Computed values

compound & space group & method & remark & result \\
\hline
Sn3(PO4)Br3 & R3 & r2SCAN+rVV10 & - & volume of the unit cell (hexagonal axes) 804.2 Å³; number of atoms in the cell 33 \\
Ti5Fe & Cmmm & HSE12s & - & volume of the unit cell 187.7 Å³; number of atoms in the cell 12; volume per atom 15.64 Å³ \\
KTlCa2Br6 & R3 & r2SCAN & - & volume of the unit cell (hexagonal axes, Z = 3) 1052 Å³ \\
Ba3In2O5Se & P4/mmm & r2SCAN & - & volume of the unit cell (Z = 1) 208.8 Å³ \\
Gd3NbO7 & Ama2 & r2SCAN & - & volume of the unit cell (44 atoms) 603.7 Å³ \\
Ge5SiN8 & R-3m & r2SCAN & - & volume of the unit cell (hexagonal axes) 404.8 Å³; number of formula units Z 3 \\
RhNiCuAl3 & P4mm & r2SCAN & - & volume of the unit cell 75.81 Å³; number of formula units Z 1 \\
GdNd2Co3Al & Cmcm & PBE+U & - & volume of the unit cell 567.6 Å³; number of atoms in the cell 28 \\
Ba2Ag & I4/mmm & MACE-MPA-0 (machine-learned potential) & - & volume of the unit cell (Z = 2) 270.7 Å³ \\
L12 Fe3Ga & Pm-3m & PET-OMat-S (machine-learned potential) & - & volume of the unit cell (Z = 1) 48.83 Å³ \\
Y4BiAsO4 & C2/m & vdW-DF & - & volume of the unit cell (Z = 2) 403.9 Å³ \\
TaCu & R-3m & ADP (force field) & doubtful: it relaxed to a cell whose proportions differ from the given one's by over 8% & volume of the unit cell (hexagonal axes, Z = 3) 96.19 Å³ \\
Ca2ScP2I & P-3m1 & r2SCAN & - & volume of the unit cell 152.3 Å³; number of formula units Z 1 \\
CaSrSeTe & R3m & SCAN & - & volume of the unit cell (hexagonal axes) 379.4 Å³; number of atoms in the cell 12 \\
Ce2FeO2S2 & C2/m & r2SCAN & - & volume of the unit cell 251.7 Å³; number of atoms in the cell 14; volume per atom 17.98 Å³ \\
LuBiO2Cl2 & Amm2 & r2SCAN+rVV10 & - & volume of the unit cell 235.1 Å³; number of formula units Z 2 \\